Simulation summary

[r²SCAN] Sc5MgAu4 (P4/mmm): bare conduction-electron plasma energy Ep = 4.68 eV, unscreened plasma energy (minimum over polarisation directions) = 3.73 eV, energy of the lowest plasmon mode = 12.08 eV, −ε1/ε2 at 633 nm = 0.42, opaque-surface solar absorptance α_sol = 42 %, luminous transmittance of a 10 nm thick film = 48 %
[r²SCAN] CaCrTeO6 (P-31c): mean Bader basin volume V_Bader of Ca = 12.4 Å3, mean Bader basin volume V_Bader of Cr = 6.8 Å3, mean Bader basin volume V_Bader of Te = 8.6 Å3, mean Bader basin volume V_Bader of O = 14.2 Å3
[r²SCAN + spin-orbit coupling] double perovskite Sr2LuNbO6, positive charge carriers (holes): absolute Seebeck coefficient S(T = 900 K) at doping level N = 1e+18 cm⁻³ = 860 uV/K, absolute Seebeck coefficient S(T = 900 K) at doping level N = 1e+19 cm⁻³ = 661 uV/K, absolute Seebeck coefficient S(T = 900 K) at doping level N = 1e+20 cm⁻³ = 463 uV/K, absolute Seebeck coefficient S(T = 900 K) at doping level N = 1e+21 cm⁻³ = 266 uV/K
[r²SCAN] Zr5Sn3N (P6_3/mcm), (0001) slab: work function Φ = 3.27 eV
[r²SCAN] SrZn(CN2)2 (Cmcm): hydrostatic pressure coefficient of the energy gap = -9.6 meV/GPa, calculated band-gap deformation potential dE_g/d ln V = 0.59 eV, modulus of hydrostatic compression = 61.8 GPa
[r²SCAN] Y8NiSn2 (C2/m): number of electrons in occupied 4d states per Y atom = 2.1, EF-referenced center of mass of the occupied Y 4d partial DOS = -1.37 eV, number of electrons in occupied 3d states per Ni atom = 8.8, EF-referenced center of mass of the occupied Ni 3d partial DOS = -2.08 eV, number of electrons in occupied 5s states per Sn atom = 1.3, EF-referenced center of mass of the occupied Sn 5s partial DOS = -7.66 eV
[r²SCAN] NbMnIrNi (Pmmm): average volume per atom = 13.8 A^3/atom
[r²SCAN] Sc2TiNi4Ge4 (Immm): EFG Vzz (Sc) = 1.16 ×10²¹ V/m², scandium electric field gradient (EFG) asymmetry parameter = 0.89, unsigned quadrupole coupling constant (QCC) of Sc = 6.17 MHz, position of the highest-frequency peak in the scandium NQR spectrum = 1.21 MHz, EFG Vzz (Ti) = -0.35 ×10²¹ V/m², titanium electric field gradient (EFG) asymmetry parameter = 0.19
[mBJ] MgCdZnO3 (P3m1): CBM effective mass = 0.40 m0
[r²SCAN+U] Sr6YFe(BO3)6 (R-3), evaluated at temperature T = 300 K: a-axis lattice thermal conductivity = 1.8 W/(m·K), κL along b = 1.8 W/(m·K), κL along c = 2.1 W/(m·K)
[SevenNet-l3i5 (machine-learned potential)] K6Hg3O (C2/m), 1 GPa: lowest zone-center optical phonon frequency (negative if imaginary) = 14.36 cm^-1
[PBEsol] LiSrP (P6_3/mmc): average volume per atom = 21.5 A^3/atom
[r²SCAN+rVV10] Cu2ZnSnSe4 (CZTSe) (I-42m) (remark: doubtful: it includes the strain energy of another functional's geometry): E_f = -0.46 eV atom⁻¹ [experiment: Cu2ZnSnSe4 (I-4): formation enthalpy = -391.91 kJ/mol (298 K, calorimetry from elements)]
[TASK] stannite copper cadmium tin sulfide (I-42m): calculated lowest direct band-gap energy E_dir = 0.840 eV [experiment: optical gap = 1.37 eV]
[PBEsol] Mg3PBr3 (Pm-3m): lowest zone-center optical phonon frequency (negative if imaginary) = 56.41 cm^-1, average electronic part of the relative permittivity = 5.555, polarization-averaged long-wavelength refractive index = 2.357, linear birefringence (e-ray index minus o-ray index) = 0.000
[r²SCAN with HSE06 band edges] Zn2SnO4 (Cmmm), Sb on Sn's site, in the growth that favours it most (remark: further charges may be stable): defect formation energy ΔHD,q (q = +1, EF = EV) = -2.45 eV
[r²SCAN+rVV10] RbO(011) (Immm) on top of BaTe3(101) (P-42_1m): ideal work of separation = 0.402 J/m2, shortest distance across the interface = 2.44 angstrom, interface dipole potential step ΔV = -2.26 eV
[r²SCAN+U and HSE06] La2CoFeO6 (R-3): static dielectric constant κ = 27.1
[r²SCAN+rVV10] Cs4CuO2 (C2/m): dNN(Cu–O) = 1.80 angstrom, dNN(Cs–O) = 2.92 angstrom
[HSE06] Cu3BeO4 (P4_2/mmc): net magnetic moment μ = 0.00 μB per atom
[r²SCAN+rVV10] Sr2SnGeN (P21/m): bulk elastic modulus = 50 GPa
[r²SCAN with HSE06 band edges] Cu3PSe2S2 (Pmn2_1), Er dopant on a Cu site, lattice site 2a (0 0.17 0), growth environment most favourable for its incorporation (remark: further charges may be stable): energy of defect formation with the Fermi level at the gap centre = 2.87 eV
[LDA] InTaO4 (indium tantalate) (Cmmm), with the lattice vectors of GaTaO4: lowest zone-center optical phonon frequency (negative if imaginary) = -155.9 cm^-1
[r²SCAN] Nb2VPt (P4_2/mmc): normalized volume derivative of the magnetic moment, (V/M)(dM/dV) = 2.00, modulus of hydrostatic compression = 201 GPa